Crystal; Symmetry; Case; Functional; Remark; Result
Ag5CuF8; #82; -; r²SCAN; -; magnetisation μ0M 0.13 T
LuLiSSe; #166; -; PBEsol; -; static dielectric constant κ 15
interface between crystalline Hf3TiC4 and a-ZrO2, with 4.5 interfacial O atoms per nm²; -; -; r2SCAN with HSE06 band edges; "a learned potential made the glass; doubtful"; hole barrier height 4.361 eV
Sr2BN2F; #62; silicon at the boron position; HSE06; -; "(+1/0) donor level above the valence band 1.24 eV; (+1/0) donor level below the conduction band 2.50 eV; (0/-1) acceptor level above the valence band 1.95 eV; (0/-1) acceptor level below the conduction band 1.79 eV"
GaAlPAs; #25; -; PBEsol; -; heat of formation -0.4 eV per atom
Y12ScIn3; P4/mmm; -; r²SCAN; -; "Y-4d N(EF) per eV per Y atom 0.84; Sc-3d N(EF) per eV per Sc atom 1.22; In-5s N(EF) per eV per In atom 0.007; In-5p N(EF) per eV per In atom 0.19"
CoW; #221; -; RPA@PBEsol; "not the ground state; doubtful: it includes the strain energy of another functional's geometry"; heat of formation 0.4 eV per atom
PtCuGa4; P4/mmm; -; r²SCAN; metallic, and in good metals electrons carry most of the heat; "Wiedemann–Franz electronic thermal conductivity at 300 K 70 W/(m·K); ratio of bulk modulus to shear modulus 3.42; longitudinal sound velocity 4.12 km/s; shear sound velocity 1.89 km/s; Debye velocity 2.13 km/s; T_Debye 248 K; κ_min 0.67 W/(m·K)"